{"compound": "Y3Fe6CoNi2", "space_group": "R-3m", "method": "DFT-r2SCAN", "energy above hull [meV/atom]": 91, "cohesive energy [eV/atom]": 4.62, "states at Fermi level [per eV per atom]": 0.57, "unenhanced Sommerfeld coefficient [mJ/(mol K²)]": 16.0, "density [g/cm³]": 6.99}
{"compound": "Sc2Pt5Zn", "space_group": "Pbam", "method": "DFT-r2SCAN", "energy above hull [meV/atom]": 0.0, "cohesive energy [eV/atom]": 5.87, "states at Fermi level [per eV per atom]": 0.09, "unenhanced Sommerfeld coefficient [mJ/(mol K²)]": 1.60, "density [g/cm³]": 15.01, "formation energy with spin-orbit coupling [eV/atom]": -1.099}
{"compound": "TaV5", "space_group": "C2/m", "method": "PBEsol+DMFT", "electronic heat capacity coefficient γ [mJ/(mol K²)]": 35.358}
{"compound": "Y5Fe", "space_group": "C2/m", "method": "DFT-r2SCAN", "energy above hull [meV/atom]": 123, "cohesive energy [eV/atom]": 4.09, "states at Fermi level [per eV per atom]": 0.78, "unenhanced Sommerfeld coefficient [mJ/(mol K²)]": 10.98, "density [g/cm³]": 4.72}
{"compound": "CoAgAl2", "space_group": "P4/mmm", "method": "DFT-r2SCAN", "energy above hull [meV/atom]": 43, "cohesive energy [eV/atom]": 3.98, "states at Fermi level [per eV per atom]": 0.22, "unenhanced Sommerfeld coefficient [mJ/(mol K²)]": 2.04, "density [g/cm³]": 6.65}
{"compound": "SrLa2Rh", "space_group": "R3m", "method": "DFT-r2SCAN", "energy above hull [meV/atom]": 13, "cohesive energy [eV/atom]": 4.22, "states at Fermi level [per eV per atom]": 0.56, "unenhanced Sommerfeld coefficient [mJ/(mol K²)]": 5.28, "density [g/cm³]": 4.96}
{"compound": "Zr2Co2NiIr", "space_group": "C2/m", "method": "PBEsol+DMFT", "electronic heat capacity coefficient γ [mJ/(mol K²)]": 22.536}
{"compound": "TlFeSe2", "space_group": "C2/m", "method": "r2SCAN+rVV10", "vibrational entropy (50 K) [J/(mol K)]": 46.4, "vibrational entropy (100 K) [J/(mol K)]": 89.2, "vibrational entropy (200 K) [J/(mol K)]": 146.8, "vibrational entropy (298 K) [J/(mol K)]": 184.0, "vibrational entropy (600 K) [J/(mol K)]": 252.0, "vibrational entropy (1000 K) [J/(mol K)]": 302.8}
{"compound": "TlBa3US6", "space_group": "R-3c", "method": "r2SCAN+rVV10", "vibrational entropy (50 K) [J/(mol K)]": 72, "vibrational entropy (100 K) [J/(mol K)]": 176, "vibrational entropy (200 K) [J/(mol K)]": 330, "vibrational entropy (298 K) [J/(mol K)]": 432, "vibrational entropy (600 K) [J/(mol K)]": 618, "vibrational entropy (1000 K) [J/(mol K)]": 758}
{"compound": "Ti2TaSb", "space_group": "P4/mmm", "method": "PET-OMAD-S (machine-learned potential)", "entropy at 298.15 K [J/(mol K)]": 131.96}
{"compound": "V3Te2", "space_group": "I4/mmm", "method": "r2SCAN+DMFT at 600 K with a fixed double counting", "magnetic ions' share of the states at the poorer edge of the gap by DMFT, taken as 0 if there is no gap or a wide band sets it [%]": 0.00, "electronic heat capacity coefficient by DMFT [mJ/(mol K²)]": 12.0}
{"compound": "TiTa2Al2", "space_group": "P4/mbm", "method": "DFT-r2SCAN", "energy above hull [meV/atom]": 110, "cohesive energy [eV/atom]": 5.80, "states at Fermi level [per eV per atom]": 0.55, "unenhanced Sommerfeld coefficient [mJ/(mol K²)]": 6.50, "density [g/cm³]": 9.19, "formation energy with spin-orbit coupling [eV/atom]": -0.249}
{"compound": "Ti5Al2C3", "space_group": "R-3m", "method": "DFT-r2SCAN", "energy above hull [meV/atom]": 0.0, "cohesive energy [eV/atom]": 6.19, "states at Fermi level [per eV per atom]": 0.31, "unenhanced Sommerfeld coefficient [mJ/(mol K²)]": 7.4, "density [g/cm³]": 4.16}
{"compound": "FeCoNi", "space_group": "I4mm", "method": "DFT-r2SCAN", "energy above hull [meV/atom]": 120, "cohesive energy [eV/atom]": 4.72, "states at Fermi level [per eV per atom]": 0.58, "unenhanced Sommerfeld coefficient [mJ/(mol K²)]": 4.11, "density [g/cm³]": 8.66}
{"compound": "Pd5CdP", "space_group": "P4/mmm", "method": "DFT-r2SCAN", "energy above hull [meV/atom]": 0.0, "cohesive energy [eV/atom]": 4.06, "states at Fermi level [per eV per atom]": 0.30, "unenhanced Sommerfeld coefficient [mJ/(mol K²)]": 4.90, "density [g/cm³]": 10.35}
{"compound": "amorphous W58B37Co5", "method": "DFT-r2SCAN", "remark": "a learned potential made the glass", "vibrational entropy at 300 K [k_B per atom]": 3.09, "zero-point energy [meV/atom]": 55.6}
{"compound": "LuNi4Ga", "space_group": "F-43m", "method": "PBEsol+DMFT", "electronic heat capacity coefficient γ [mJ/(mol K²)]": 15.150}
{"compound": "Ba3W2O9", "space_group": "R-3c", "method": "DFT-r2SCAN", "vibrational entropy (50 K) [J/(mol K)]": 48, "vibrational entropy (100 K) [J/(mol K)]": 126, "vibrational entropy (200 K) [J/(mol K)]": 258, "vibrational entropy (298 K) [J/(mol K)]": 360, "vibrational entropy (600 K) [J/(mol K)]": 573, "vibrational entropy (1000 K) [J/(mol K)]": 742}
{"compound": "DyNbO4", "space_group": "C2/c", "method": "DFT-r2SCAN", "vibrational entropy (50 K) [J/(mol K)]": 7.2, "vibrational entropy (100 K) [J/(mol K)]": 29.4, "vibrational entropy (200 K) [J/(mol K)]": 78.0, "vibrational entropy (298 K) [J/(mol K)]": 118.8, "vibrational entropy (600 K) [J/(mol K)]": 207.6, "vibrational entropy (1000 K) [J/(mol K)]": 280.2}
{"compound": "Sc4FeCo3", "space_group": "I4/mmm", "system": "(100) slab, d_slab = 4.3 Å", "method": "PBEsol+DMFT", "electronic heat capacity coefficient γ [mJ/(mol K²)]": 81.44}
{"compound": "HfNbSiN", "space_group": "R3m", "method": "PBEsol+DMFT", "electronic heat capacity coefficient γ [mJ/(mol K²)]": 3.444}
{"compound": "UReC2", "space_group": "Pnma", "method": "DFT-r2SCAN", "energy above hull [meV/atom]": 0.0, "cohesive energy [eV/atom]": 7.32, "states at Fermi level [per eV per atom]": 0.48, "unenhanced Sommerfeld coefficient [mJ/(mol K²)]": 4.56, "density [g/cm³]": 15.09, "formation energy with spin-orbit coupling [eV/atom]": -0.292}
{"compound": "MnIr4Al3", "space_group": "I4/mmm", "method": "DFT-r2SCAN", "energy above hull [meV/atom]": 3, "cohesive energy [eV/atom]": 6.22, "states at Fermi level [per eV per atom]": 0.16, "unenhanced Sommerfeld coefficient [mJ/(mol K²)]": 2.96, "density [g/cm³]": 13.83, "formation energy with spin-orbit coupling [eV/atom]": -0.884}
{"compound": "Zr2Co2In", "space_group": "P4/mbm", "method": "PBEsol+DMFT at 600 K with a fixed double counting", "magnetic ions' share of the states at the poorer edge of the gap by DMFT, taken as 0 if there is no gap or a wide band sets it [%]": 0.00, "electronic heat capacity coefficient by DMFT [mJ/(mol K²)]": 19.15}